With r²SCAN+rVV10, we obtain for triclinic C₂₆H₃₄I₂N₆Ni (P-1, #2) an electron m* at 7° relative to the a axis of 3.9 m_e, a m_e* at 15° from [1−1−1] of 24 m_e and a m_e* at 19° from [1−11] of 37 m_e.
With r²SCAN, we obtain for rhombohedral Cu₄PbP₁₀ (copper lead phosphide) (R3m, #160) a m_e* (∥ ab) of 0.26 m_e and an electron effective mass m_e* along the c direction of 0.23 m_e.
With r²SCAN+rVV10, we obtain for monoclinic palladium disulfide (PdS₂) (P2₁/c, #14) an effective mass of electrons at an angle of 14° to the crystallographic c axis of 0.39 m_e, an effective electron mass in the b direction of 0.52 m_e and an electron eff. mass (14° off the (100) normal) of 2.8 m_e.
With r²SCAN, we obtain for orthorhombic BaRu₂O₆ (barium ruthenium oxide) (Pbam, #55) an electron effective mass m_e* along the c direction of 2.1 m_e, an effective electron mass in the b direction of 2.6 m_e and an electron effective mass along [100] of 10 m_e.
With r²SCAN+U, we obtain for trigonal LiAgUCl₆ (lithium silver uranium chloride) (P-31c, #163) a m_e* (∥ ab) of 22 m_e and an electron effective mass m_e* along the c direction of 22 m_e.
Calculations on orthorhombic Na₂PuBr₅ (sodium plutonium bromide) (Cmcm, #63) with r²SCAN+rVV10 yield an electron effective mass along [100] of 4.9 m_e and an electron effective mass m_e* along the c direction of 11 m_e.
Calculations on orthorhombic DyYS₂Br₂ (Pmm2, #25) with r²SCAN+rVV10 yield an electron effective mass along [100] of 0.49 m_e, an electron effective mass m_e* along the c direction of 0.92 m_e and an effective electron mass in the b direction of 1.9 m_e.
With r²SCAN, we obtain for Ba2AlAmO5 (P21) an effective electron mass in the b direction of 20 m_e and a m_e* at 8° from [10−1] of 31 m_e.
With r²SCAN+rVV10, we obtain for triclinic BaSr₂AgCl₈ (barium strontium silver chloride) (P-1, #2) a [1−10]-direction electron mass of 12 m_e.
With r²SCAN, we obtain for tetragonal ScSnNbO₆ (scandium tin niobium oxide) (P4₂nm, #102) a m_e* (∥ ab) of 2.0 m_e and an electron effective mass m_e* along the c direction of 0.64 m_e.
Calculations on tetragonal Ca₂FeAsO₆ (P4mm, #99) with r²SCAN+U yield a m_e* (∥ ab) of 6.2 m_e and an electron effective mass m_e* along the c direction of 7.3 m_e.
With r²SCAN+rVV10, we obtain for CsBiHgTe3 (Cmcm) an electron effective mass m_e* along the c direction of 0.047 m_e and an electron effective mass along [100] of 0.54 m_e.